Simulation summary

Within PBE, W2Mo (Cmmm) is found to have a unit cell volume (Z = 4) of 192.0 Å³ and a volume per atom of 16.00 Å³.

BaCuSn2Se4 (Cmcm, no. 63) was studied in r²SCAN+rVV10, where its volume of the unit cell (32 atoms) equals 837.1 Å³.

wurtzite-kesterite Ag2ZnSnS4 was studied in N12, where its cell volume V (Z = 2) equals 360.5 Å³.

LiVOsSn (F-43m, no. 216) was studied in MS0, where its conventional cell volume (Z = 4) equals 232.7 Å³ and its volume per atom equals 14.54 Å³.

Within r²SCAN+rVV10, NaTl5Br6 (C2/m, no. 12) is found to have a unit cell volume of 816.5 Å³ and a number of atoms in the cell of 24.

Within PBEsol, Ti4AlSnC2 (P-6m2, no. 187) is found to have a unit cell volume (8 atoms) of 112.7 Å³.

Within r2SCAN, SnSbTe (P3m1, no. 156) is found to have a conventional cell volume of 393.7 Å³ and a number of formula units Z of 4.

Within SevenNet-0 (machine-learned potential), Mn2Fe3Pd3Ni2 (P4mm, no. 99) (remark: not the ground state; doubtful: it relaxed to a cell whose proportions differ from the given one's by over 8%) is found to have a volume of the conventional unit cell (10 atoms) of 126.2 Å³.